CdC6O4Cl2·3H2O in C2/c, No. 15, electron transport | HSE06 + SOC | Seebeck coefficient at 300 K (doping 1e+18 per cm³) -672 μV/K | Seebeck coefficient at 300 K (doping 1e+19 per cm³) -474 μV/K | Seebeck coefficient at 300 K (doping 1e+20 per cm³) -276 μV/K
BiInO3 in R3c, electrons | r2SCAN + SOC | Seebeck coefficient at 300 K (doping 1e+18 per cm³) -638 μV/K | Seebeck coefficient at 300 K (doping 1e+19 per cm³) -441 μV/K | Seebeck coefficient at 300 K (doping 1e+20 per cm³) -249 μV/K | Seebeck coefficient at 300 K (doping 1e+21 per cm³) -98 μV/K
BaSrF4 in I41/amd, electrons | HSE06 + SOC | Seebeck coefficient at 300 K (doping 1e+18 per cm³) -406 μV/K | Seebeck coefficient at 300 K (doping 1e+19 per cm³) -215 μV/K | Seebeck coefficient at 300 K (doping 1e+20 per cm³) -69 μV/K
beta-vanadium pentoxide, p-type conduction | r2SCAN + SOC | Seebeck coefficient at 300 K (doping 1e+18 per cm³) 710 μV/K | Seebeck coefficient at 300 K (doping 1e+19 per cm³) 512 μV/K | Seebeck coefficient at 300 K (doping 1e+20 per cm³) 318 μV/K | Seebeck coefficient at 300 K (doping 1e+21 per cm³) 150 μV/K
BiZnO2F in P4mm, No. 99, p-type conduction | r2SCAN + SOC | Seebeck coefficient at 300 K (doping 1e+18 per cm³) 613 μV/K | Seebeck coefficient at 300 K (doping 1e+19 per cm³) 415 μV/K | Seebeck coefficient at 300 K (doping 1e+20 per cm³) 217 μV/K | Seebeck coefficient at 300 K (doping 1e+21 per cm³) 48 μV/K
SrHfGeO5 in C2/c, No. 15, p-type conduction | r2SCAN + SOC | Seebeck coefficient at 300 K (doping 1e+18 per cm³) 690 μV/K | Seebeck coefficient at 300 K (doping 1e+19 per cm³) 492 μV/K | Seebeck coefficient at 300 K (doping 1e+20 per cm³) 295 μV/K | Seebeck coefficient at 300 K (doping 1e+21 per cm³) 97 μV/K
M-LiTa3O8, electron transport | r2SCAN + SOC | Seebeck coefficient at 300 K (doping 1e+18 per cm³) -603 μV/K | Seebeck coefficient at 300 K (doping 1e+19 per cm³) -405 μV/K | Seebeck coefficient at 300 K (doping 1e+20 per cm³) -214 μV/K | Seebeck coefficient at 300 K (doping 1e+21 per cm³) -62 μV/K
Sr2Ca3Sb4 in P21/c, electrons | HSE06 + SOC | Seebeck coefficient at 300 K (doping 1e+18 per cm³) -682 μV/K | Seebeck coefficient at 300 K (doping 1e+19 per cm³) -484 μV/K | Seebeck coefficient at 300 K (doping 1e+20 per cm³) -285 μV/K | Seebeck coefficient at 300 K (doping 1e+21 per cm³) -89 μV/K